With HSEsol, we obtain for gallium antimonide-I a magnetic moment per atom of 0.00 μ_B/atom.
Calculations on HFeO2 (P1) with rVV10 yield a magnetic moment per atom of 0.00 μ_B/atom.
Calculations on La2Ni2Te (R-3m) with DFT (r2SCAN) yield a magnetic moment per atom of 0.00 μ_B/atom.
Calculations on tetragonal CoGaNi₂ (P4/mmm) with r2SCAN+rVV10 yield a magnetic moment per atom of 0.54 μ_B/atom.
With DFT (r2SCAN), we obtain for trigonal LaMn₂N₂ (P-3m1) a magnetic moment per atom of 0.00 μ_B/atom.
With DFT (r2SCAN), we obtain for cubic CaCu₃Ir₄O₁₂ (Im-3) a magnetic moment per atom of 0.05 μ_B/atom.
Calculations on orthorhombic ordered LaGe₀.₅Si₀.₅ (Pmc2₁) with DFT (r2SCAN) yield a magnetic moment per atom of 0.00 μ_B/atom.
Calculations on Mg3As2 (Fdd2) with r2SCAN+rVV10 yield a magnetic moment per atom of 0.00 μ_B/atom.
Calculations on NiPt5Fe2 (I4/mmm) with PBEsol+SOC yield a magnetic moment per atom of 1.10 μ_B/atom.
With DFT (r2SCAN), we obtain for Sr3UZr2N6 (C2/m) a magnetic moment per atom of 0.00 μ_B/atom.
With r2SCAN+U, we obtain for orthorhombic CrMnO₄V (Imma) a magnetic moment per atom of 0.14 μ_B/atom.
With DFT (r2SCAN), we obtain for tetragonal Nb₃TiZn (I4mm) a magnetic moment per atom of 0.00 μ_B/atom.